MnSc2Hf2N5 in C2/m, #12
functional: r2SCAN meta-GGA
K_0: 217 GPa